Calculated properties

| Compound | Symmetry | Method | Result |
|---|---|---|---|
| Cu4Au3Ga | Immm | DFT-r2SCAN | ρλ figure of merit along the worst transport axis 16.4 ×10⁻¹⁶ Ω m² |
| NiCuZnAl intermetallic | P4mm, No. 99 | DFT-r2SCAN | ρλ figure of merit along the worst transport axis 8.22 ×10⁻¹⁶ Ω m² |
| cerium protactinium oxide Ce₂PaO₆ | Immm, No. 71 | DFT-r2SCAN | ρλ figure of merit along the worst transport axis 594 ×10⁻¹⁶ Ω m²; spin polarization of the current 100 % |
| rubidium cerium hafnium selenide Rb₄Ce₃HfSe₈ | R3̄m, No. 166 | r²SCAN+rVV10 | ρλ figure of merit along the worst transport axis 110 ×10⁻¹⁶ Ω m²; spin polarization of the current 57 % |
| ordered Hf₀.₅Ti₀.₅N | I4₁/amd, No. 141 | DFT-r2SCAN | ρλ figure of merit along the worst transport axis 10.6 ×10⁻¹⁶ Ω m² |
| Ti₂Pd₂Sn intermetallic | R3̄m, No. 166 | DFT-r2SCAN | ρλ figure of merit along the worst transport axis 29.3 ×10⁻¹⁶ Ω m²; spin polarization of the current 61 % |
| Sc4GaS2 | Cmcm | DFT-r2SCAN | ρλ figure of merit along the worst transport axis 43.7 ×10⁻¹⁶ Ω m² |
| RuAuAl₂ intermetallic | Cmmm, No. 65 | DFT-r2SCAN | ρλ figure of merit along the worst transport axis 18.8 ×10⁻¹⁶ Ω m² |
| hafnium iron germanide HfFeGe | I4/mmm, No. 139 | DFT-r2SCAN | ρλ figure of merit along the worst transport axis 16.0 ×10⁻¹⁶ Ω m²; spin polarization of the current 36 % |
| Mo2Ru3Ga | P4/mmm | DFT-r2SCAN | ρλ figure of merit along the worst transport axis 13.5 ×10⁻¹⁶ Ω m² |
| LaTiIr₂Zn intermetallic | I4̄m2, No. 119 | DFT-r2SCAN | ρλ figure of merit along the worst transport axis 21.3 ×10⁻¹⁶ Ω m² |
| Cu6AuGe2 | Immm | DFT-r2SCAN | ρλ figure of merit along the worst transport axis 16.5 ×10⁻¹⁶ Ω m² |
| titanium chromium carbide TiCrC | P6̄2m, No. 189 | DFT-r2SCAN | ρλ figure of merit along the worst transport axis 35.3 ×10⁻¹⁶ Ω m²; spin polarization of the current -46 % |
| lanthanum gallium arsenide La₁₀Ga₃As₃ | P6̄2m, No. 189 | DFT-r2SCAN | ρλ figure of merit along the worst transport axis 42.8 ×10⁻¹⁶ Ω m²; spin polarization of the current -11 % |
| strontium platinum boride SrPt₆B₂ | P6/mmm, No. 191 | DFT-r2SCAN | ρλ figure of merit along the worst transport axis 15.7 ×10⁻¹⁶ Ω m² |
| titanium germanide Ti₅Ge₄ | Pnma, No. 62 | DFT-r2SCAN | ρλ figure of merit along the worst transport axis 40.2 ×10⁻¹⁶ Ω m² |
| CaAu₆Ga intermetallic | P4/mmm, No. 123 | DFT-r2SCAN | ρλ figure of merit along the worst transport axis 23.1 ×10⁻¹⁶ Ω m² |
| Y₂Mg₁₅Zn₂ intermetallic | R3̄m, No. 166 | DFT-r2SCAN | ρλ figure of merit along the worst transport axis 26.3 ×10⁻¹⁶ Ω m² |
| Mg₅Zr intermetallic | P4/mmm, No. 123 | DFT-r2SCAN | ρλ figure of merit along the worst transport axis 23.9 ×10⁻¹⁶ Ω m² |
| InTi4Se8 | R-3m | r²SCAN+rVV10 | ρλ figure of merit along the worst transport axis 142 ×10⁻¹⁶ Ω m² |
| LaNi₂Al intermetallic | P6₃/mmc, No. 194 | DFT-r2SCAN | ρλ figure of merit along the worst transport axis 16.2 ×10⁻¹⁶ Ω m² |
| Cu₂GePSr | I4mm, No. 107 | DFT-r2SCAN | ρλ figure of merit along the worst transport axis 23.0 ×10⁻¹⁶ Ω m² |
| Y₃HgCd₃Ga₂ intermetallic | P6̄2m, No. 189 | DFT-r2SCAN | ρλ figure of merit along the worst transport axis 38.5 ×10⁻¹⁶ Ω m² |
| Sr₄RhZn₃ intermetallic | Pmm2, No. 25 | DFT-r2SCAN | ρλ figure of merit along the worst transport axis 53.9 ×10⁻¹⁶ Ω m² |